DFT results

According to r²SCAN+rVV10, B4BiH3O9 (P-1, No. 2) has an electrons per atom (filled shells, B 2p) of 1.1, a band centre from the valence band top (filled shells, B 2p) of -5.32 eV, an electrons per atom (filled shells, O 2p) of 4.9 and a band centre from the valence band top (filled shells, O 2p) of -3.40 eV.
At the r²SCAN+rVV10 level, Na4HgSb2 (R-3m) shows a nearest neighbours (Hg–Sb) of 2.65 Å and a nearest neighbours (Na–Sb) of 3.17 Å.